{"compound": "Zn3CdSe4", "space_group": "P-43m", "method": "HSEsol", "unit-cell volume [Å³]": 189.2, "number of formula units Z": 1, "volume per atom [Å³]": 23.65}
{"compound": "NpNiRbS3", "space_group": "P2_1/m", "method": "r2SCAN+rVV10", "unit-cell volume [Å³]": 308.2, "number of atoms in the cell": 12}